[RPA@r2SCAN] Cu3ZnS4 (P-43m, #215) (remark: doubtful: it includes the strain energy of another functional's geometry): enthalpy of mixing ΔH_mix from the F-43m end members ZnS and CuS = 49.35 meV atom⁻¹